Calculated properties

compound & space group & functional & result \\
\hline
scheelite dysprosium vanadate & - & r²SCAN & unit cell volume (Z = 4) 282.2 Å³ \\
orthorhombic ScNa₂Te₂F & Cmmm & PBE & cell volume V (Z = 2) 312.2 Å³ \\
tetragonal Ni$_5$TaTe$_2$ & I4/mmm, No. 139 & r²SCAN+rVV10 & unit cell volume 267.0 Å³; number of formula units Z 2 \\
HfTaW2Mo2 & Imm2 & PET-MAD-S 1.6 (machine-learned potential) & unit-cell volume (Z = 2) 209.0 Å³ \\
tetragonal GaInCu$_2$Se$_4$ & I-4, No. 82 & PBEsol+U & unit-cell volume 364.8 Å³; number of atoms in the cell 16; volume per atom 22.80 Å³ \\
rhombohedral RhKTe$_2$ & R-3m, No. 166 & TM & volume of the unit cell (hexagonal axes, 12 atoms) 329.5 Å³ \\
monoclinic Sb₄SeSTe₄ & Pm, #6 & PET-OMat-S+D3(BJ) (machine-learned potential) & cell volume V (10 atoms) 295.1 Å³; volume per atom 29.51 Å³ \\
BaSi6N8 & Imm2 & r²SCAN & unit cell volume 359.2 Å³; number of formula units Z 2; volume per atom 11.97 Å³ \\
CsRbCN2 & Cm & r²SCAN & conventional cell volume 225.9 Å³; number of atoms in the cell 10 \\
orthorhombic W$_2$B$_3$ & Imm2, No. 44 & PBEsol & unit cell volume (Z = 2) 96.18 Å³; volume per atom 9.618 Å³ \\
InGa3Sb3As & Pmm2 & HSE06 & volume of the unit cell (8 atoms) 230.0 Å³; volume per atom 28.75 Å³ \\
triclinic Ti$_2$O(PO$_4$)$_2$·2H$_2$O & P-1, No. 2 & r²SCAN & unit cell volume 420.7 Å³; number of formula units Z 2 \\